First-principles data

r²SCAN+rVV10 gives BaAu2SiSeS3 [P1] a zz component of the Ba electric-field-gradient tensor in its principal axis system of -7.77 ×10²¹ V/m², a Ba quadrupolar asymmetry parameter ηQ of 0.67, a Ba NQCC (absolute value) of 44.3 MHz, a highest NQR transition frequency for Ba of 23.8 MHz, a zz component of the Si electric-field-gradient tensor in its principal axis system of 0.60 ×10²¹ V/m² and a Si quadrupolar asymmetry parameter ηQ of 0.58.
r²SCAN with HSE06 band edges predicts that Mg on Sn's site in MgSnN2 [Pna21] (in equilibrium with the phases into which the crystal would decompose) has an energy of formation for net charge -1 with the electron chemical potential at the VBM of 4.27 eV and an energy of formation for net charge -2 with the electron chemical potential at the VBM of 5.72 eV.
r2SCAN gives Ag₂Sc₂GeO₆ [C2/m] (at 300 K) a 50% thermal conductivity accumulation frequency at 100 nm grain size of 115 cm⁻¹ and a 90% thermal conductivity accumulation frequency at 100 nm grain size of 258 cm⁻¹.
r2SCAN gives Pr(OH)3 [P63/m] an energy separation ΔE to the next valence band of 0.57 eV.
r2SCAN gives a (010)-oriented surface of Li₈Bi₂PdO₁₀ [C2/m] (outermost layer Li₈Bi₂PdO₁₀, subsurface Li₈Bi₂PdO₁₀) a perpendicular relaxation of the outermost lithium atoms away from the slab's central plane of -0.07 Å, a perpendicular relaxation of the outermost bismuth atoms away from the slab's central plane of -0.04 Å and a perpendicular relaxation of the outermost palladium atoms away from the slab's central plane of -0.04 Å.
r²SCAN+rVV10 predicts that BaMgZn₂Br₈ [P3̄] has an electron effective mass in the ab plane of 0.31 mₑ and a conduction-band effective mass along c of 0.34 mₑ.
r2SCAN predicts that In2Nb3S6 [R32] has a heat of formation of -1.11 eV atom⁻¹.
PET-OMat-S+D3(BJ) (machine-learned potential) predicts that chalcopyrite ZnSnAs2 [I-42d] (-0.8% uniaxial strain along [001]) has a lowest zone-centre optic mode frequency (negative when imaginary) of 51.24 cm⁻¹.